[DFT (r2SCAN)] CoNi8Ir2 [No. 12]: ΔEf = 0.0 eV/atom